Simulation summary

With r2SCAN, we obtain for Hf3InC2 (P63/mmc, #194) an elastic modulus c11 of 351 GPa, an elastic modulus c12 of 79.6 GPa, an elastic modulus c13 of 73.5 GPa, an elastic modulus c33 of 291 GPa and an elastic modulus c44 of 103 GPa.